DFT results

| Formula | Space group | Method | Result |
|---|---|---|---|
| Zr3CdH | Pm-3m | r²SCAN | unit cell volume 89.40 Å³; number of atoms in the cell 5 |
| cubic AlCrMnW | F$\bar{4}$3m, #216 | GGA-PBEsol | unit-cell volume (16 atoms) 205.2 Å³ |